DFT results

GGA-PBEsol predicts that Al₂Ni₂CoTi [P3m1] has a unit-cell volume (6 atoms) of 72.41 Å³ and a volume per atom of 12.07 Å³.
r²SCANh predicts that Sr2TiO4 [Pnma] has a unit-cell volume of 481.9 Å³, a number of formula units Z of 4 and a volume per atom of 17.21 Å³.